Simulation summary

Q: What does r2SCAN+rVV10 give for hexagonal HfK$_2$Te$_2$Cl (P6$_3$/mmc)?
A: The photon-energy span of the optically clear window above the lowest-lying plasmon mode is 0.00 eV, the width of the spectral range with hyperbolic behavior is 0.79 eV, the chroma C* is 13, the lightness in CIE L*a*b* colour space is 52, the color coordinate a* is 10 and the CIE b* is 7.

Q: What does r2SCAN+rVV10 give for the tetragonal Cu$_2$ZnSiTe$_4$(001)/hexagonal MoTe$_2$(0001) interface?
A: The work of separation is 0.345 J m⁻², the d$_{min}$ (film–substrate) is 2.60 Å and the potential step due to the interface dipole is 0.507 eV.

Q: What does r2SCAN with HSE06 band edges give for substitutional aluminum on the titanium site in rhombohedral TiSc$_2$CaO$_6$ (R3) (remark: further charges may be stable)?
A: The ZPL energy for electron capture by the 0 charge state is 4.05 eV, the reorganisation energy λ for electron capture by a centre of charge 0 is 1.29 eV, the mean phonon energy E$_{ph}$ for capture of an electron by the 0 charge state is 68 meV, the S (Huang–Rhys, lower bound) for e⁻ capture at q = 0 is 19.0, the classical electron capture barrier for charge state 0 is 1.46 eV and the emission peak energy for radiative electron capture in charge state 0 is 2.75 eV.

Q: What does r2SCAN give for orthorhombic NbTi (Pmma)?
A: The magnetic moment is 0.00 μB per atom.